compound & symmetry & functional & HSE06-calculated refractive-index anisotropy Δn & n$_{HSE06}$ \\
\hline
MgSn$_2$O$_5$ & Cmcm & HSE06, on the structure from r2SCAN+rVV10, of the electrons alone, at long wavelengths & 0.036 & 1.834 \\